Calculated properties

Crystal & Space group & Case & expt. & Functional & Remark & Result \\
\hline
Cu3VTe2S2 & Cmm2 & - & - & r²SCAN & - & volume 22.5 Å³ per atom \\
La6Sn2Te3S & P-1 & neutral H interstitial, 36-atom cell, from the pure elements & - & r²SCAN+rVV10 & doubtful: it includes the strain energy of another functional's geometry & formation energy -0.34 eV \\
Zr3Nb3C4 & C2 & - & - & GGA-PBEsol & - & lowest optical phonon at the zone centre (negative if imaginary) 145.3 cm⁻¹; electron-phonon coupling constant λ 0.565; electrons' mean free path at 300 K 2.602 nm \\
TiSn2Pt2Se10 & C2/m & at 6 GPa & - & OFR2 & - & theoretical band gap 0.00 eV \\
quasi-skutterudite Ca3Co4Sn13 & - & - & - & r²SCAN & - & elastic constant (C11) 129 GPa; elastic constant (C12) 49.8 GPa; elastic constant (C44) 22.8 GPa \\
gamma-phosphorus(V) nitride & - & for T = 600 K & - & r²SCAN & - & frequency below which heat is carried in 100 nm grains (50%) 257 cm-1; frequency below which heat is carried in 100 nm grains (90%) 542 cm-1 \\
BaNi2Si & Pmmn & - & - & r²SCAN & - & width of hyperbolic range 0.13 eV; mean interband ε2 from 800 to 2500 nm 21 \\
CsBiSnCl6 & P312 & 119Sn Mössbauer spectrum & - & r²SCAN+rVV10 & - & isomer shift against CaSnO3 or SnO2 (Sn) 4.42 mm/s; quadrupole splitting (Sn) -0.08 mm/s; field gradient Vzz (Sn) 0.92 ×10²¹ V/m²; field gradient's asymmetry (Sn) 0.00 \\
Ru2AlSi & Fm-3m & uniaxial strain ∥ [110]: -0.5% & - & PET-OMat-S (machine-learned potential) & - & lowest optical phonon at the zone centre (negative if imaginary) 186.1 cm⁻¹ \\
Sc3IrO6 & R-3 & for T = 600 K & - & r²SCAN & - & cubic forces at classical thermal displacements percent of harmonic 22; four phonon percent of heat carrying phonons scattering 5; tunnelling percent of conductivity 15 \\
Sc2BiSe & P-6m2 & - & - & r²SCAN+rVV10 & - & shear modulus 45 GPa; Young's modulus 111 GPa \\
bismuth selenide iodide & P21/m & - & BiSeI (Pnma): optical gap = 1.3 eV (light polarised E parallel to c) & HSE06+D3 & - & theoretical band gap 1.92 eV \\
amorphous Bi58Pb42 oxide & - & - & - & r²SCAN+rVV10 & a learned potential made the glass; this method failed its lab check; its conductivities tend to be low & Allen-Feldman thermal conductivity at 300 K 0.369 W/(m K); thermal diffusivity at 300 K 0.204 mm²/s \\
Pd2SnSe3 & P-3m1 & - & - & r²SCAN & - & mean Bader charge (Pd) 0.08 e; mean Bader charge (Sn) 0.87 e; mean Bader charge (Se) -0.34 e \\
PbGe(PO4)2 & C2/c & - & - & r²SCAN & - & strongest infrared line 956 cm-1; strongest infrared line's intensity 2262 km/mol; total infrared intensity 9897 km/mol; highest polar longitudinal frequency 1220 cm-1 \\
ordered In0.875Ga0.125Te0.375Se0.625 & P3m1 & - & - & CAM-B3LYP & - & theoretical widest gap near the Fermi level 2.833 eV; theoretical gap between filled and empty levels 2.833 eV \\
C16H13N3O5 & P21 & - & - & r²SCAN+rVV10 & - & distance to the next valence band 0.00 eV \\
ordered MgSiAs0.5P1.5 & C2 & vanadium dopant on a Mg site, under the most favorable growth conditions for the defect & - & r²SCAN with HSE06 band edges & - & formation energy with Fermi level at valence band top (charge +2) 0.76 eV; formation energy with Fermi level at valence band top (charge +1) 0.49 eV; formation energy with Fermi level at valence band top (charge 0) 1.47 eV; formation energy with Fermi level at valence band top (charge -1) 3.56 eV \\
NaLiAg2HfS4 & P-42m & - & - & GW (G0W0 from r²SCAN) & - & theoretical smallest direct gap 3.808 eV \\
TaTi3Si4 & Pmm2 & - & - & GGA-PBEsol & - & elastic Debye temperature 524.1 K \\
TaNi & P4/mmm & - & - & GGA-PBEsol & - & phonon-limited resistivity at 300 K 15.2 μΩ cm \\
CaTl3 & Pm-3m & (1 1 1) facet, t_film = 16.5 Å & - & r²SCAN & doubtful & density of states within about 0.2 eV of the Fermi level 0.597 states/eV per atom \\
In2TeS4 & I4/m & - & - & r²SCAN+rVV10 & - & largest acousto-optic figure of merit for longitudinal sound 191.00 10⁻¹⁵ s³/kg; largest Brillouin figure n⁷p²/ρv 4685.6 10⁻⁹ m² s/kg; change of the mean refractive index with pressure 58.32 10⁻³ per GPa; largest stress-optic coefficient 51.49 per TPa \\
ordered GeSe0.875S0.125 & P-1 & point defect N_Se, site multiplicity 2, Wyckoff letter i, coordinates 0.39, 0.41, 0.65 & - & r²SCAN+rVV10 with HSE06 band edges & further charges may be stable & transition level above valence band (0/-1) 0.15 eV; transition level below conduction band (0/-1) 1.26 eV \\
BaMg2P2 & P-3m1 & point defect H_i & - & HSE & - & transition level above valence band (+1/-1) 1.09 eV; transition level below conduction band (+1/-1) 0.69 eV \\
Zr3In2Zn & P4/mmm & - & - & PET-OMat-S (machine-learned potential) & - & bulk modulus 93 GPa \\
ScSbSe3 & P21/m & point defect Ni_Sc, under the most favorable growth conditions for the defect & - & r²SCAN+rVV10 with HSE06 band edges & further charges may be stable & formation energy with Fermi level in mid gap 0.09 eV \\
BaMg4Ag2 & R-3m & - & - & r²SCAN & metallic, and in good metals electrons carry most of the heat & bulk over shear modulus 2.31; longitudinal sound speed 3.73 km/s; transverse sound speed 1.96 km/s; mean sound speed 2.19 km/s; Debye temperature 219 K; minimum lattice thermal conductivity 0.48 W/(m K) \\
SnGe4O9 & C2 & - & - & r²SCAN & - & nearest neighbours (Ge–O) 1.73 Å; nearest neighbours (Sn–O) 2.25 Å \\
CuCrSnS4 & Imma & - & - & r²SCAN & without LO-TO splitting & highest zone-center phonon 370 cm⁻¹ \\
YAuGa & P-6m2 & - & - & r²SCAN & - & nearest neighbours (Au–Ga) 2.61 Å; nearest neighbours (Y–Ga) 3.02 Å; nearest neighbours (Y–Au) 3.11 Å \\
In3PS3 & Pmn21 & at 600 K & - & r²SCAN+rVV10 & - & median speed (heat carriers along the worst direction) 1.4 km/s; median lifetime (heat carriers along the worst direction) 8.9 ps \\